Q: What does DFT (PBEsol) give for TiSn2C3 (space group P3m1, trigonal)?
A: The cell volume V is 85.62 Å³ and the number of atoms in the cell is 6.

Q: What does PW91 give for HgMg3S3Se (space group P3m1, trigonal)?
A: The unit cell volume is 198.7 Å³, the number of formula units Z is 1 and the volume per atom is 24.84 Å³.

Q: What does PET-OMat-S (machine-learned potential) give for Au8In2SnPbSb4 (space group Cmmm, orthorhombic)?
A: The unit cell volume (Z = 2) is 775.1 Å³.

Task: estimate the HSE03 result for AuAg (space group Pm-3m).
Answer: volume of the unit cell (2 atoms) 35.61 Å³

Q: What does DFT (r2SCAN) give for Ca2Hf3O8 (space group C2/m, monoclinic)?
A: The cell volume V is 366.0 Å³ and the number of atoms in the cell is 26.

Q: What does DFT (PBE) give for AgSnF6 (space group P-1, triclinic)?
A: The conventional cell volume is 132.1 Å³ and the number of atoms in the cell is 8.

Task: estimate the DFT (r2SCAN) result for Sc3MgFe2Si4 (space group Cm, monoclinic).
Answer: conventional cell volume 327.4 Å³ and number of formula units Z 2

Q: What does PET-OMat-S (machine-learned potential) give for Pt5Ni4Co (space group P4/mmm, tetragonal)?
A: The unit cell volume (Z = 1) is 133.5 Å³.

Task: estimate the DFT (r2SCAN) result for Sc3NiIr2Sn3 (space group P-62m, hexagonal).
Answer: volume of the unit cell (Z = 1) 163.0 Å³

Q: What does DFT (PBE) give for ScInAl4N6 (space group Cm, monoclinic)?
A: The unit-cell volume is 287.3 Å³ and the number of formula units Z is 2.

Q: What does SevenNet-0 (machine-learned potential) give for Ga2NP (space group Pm, monoclinic)?
A: The unit cell volume is 266.9 Å³ and the number of atoms in the cell is 16.

Q: What does DFT (r2SCAN) give for Ir6CdSn2B3 (space group P-62m, hexagonal)?
A: The volume of the conventional unit cell is 357.6 Å³ and the number of atoms in the cell is 24.

Q: What does DFT (PBEsol) give for La2YO2 (space group I4/mmm, tetragonal)?
A: The unit cell volume (Z = 2) is 279.9 Å³ and the volume per atom is 27.99 Å³.

Task: estimate the DFT (LDA) result for half-Heusler MgNiSb.
Answer: unit-cell volume 209.2 Å³ and number of formula units Z 4

Q: What does WC give for RbO3Br (space group R3m)?
A: The volume of the conventional unit cell (hexagonal axes, Z = 3) is 253.7 Å³.

Q: What does DFT (r2SCAN) give for CoZnSb (space group Pnma, orthorhombic)?
A: The cell volume V (Z = 4) is 199.2 Å³ and the volume per atom is 16.60 Å³.

Task: estimate the HISS result for fct iron platinum.
Answer: volume of the conventional unit cell 29.33 Å³ and number of formula units Z 1

Task: estimate the PET-MAD-S 1.6 (machine-learned potential) result for IrNi3GeSi3 (space group Pm, monoclinic).
Answer: unit-cell volume 103.6 Å³ and number of formula units Z 1

Q: What does MEAM (force field) give for Fe2CoNi (space group Pmmm, orthorhombic) (remark: doubtful: it relaxed to a cell whose proportions differ from the given one's by over 8%)?
A: The unit cell volume is 45.93 Å³ and the number of atoms in the cell is 4.

Q: What does OFR2 give for MoPAs (space group C2/m, monoclinic)?
A: The unit-cell volume is 187.3 Å³ and the number of atoms in the cell is 12.

Q: What does DFT (r2SCAN) give for V2CrRu (space group P4/mmm, tetragonal)?
A: The unit cell volume is 51.64 Å³, the number of atoms in the cell is 4 and the volume per atom is 12.91 Å³.

Q: What does PBEsol+D3 give for GaAl3P2Sb2 (space group R3m, rhombohedral)?
A: The unit-cell volume (hexagonal axes) is 589.2 Å³, the number of formula units Z is 3 and the volume per atom is 24.55 Å³.

Task: estimate the r²SCAN+rVV10 result for Rh2CuIn3 (space group Cmmm).
Answer: unit cell volume (12 atoms) 195.9 Å³

Q: What does r²SCAN+rVV10 give for Mg2Sc2Se5 (space group C2/m, monoclinic)?
A: The cell volume V is 2405 Å³, the number of atoms in the cell is 108 and the volume per atom is 22.27 Å³.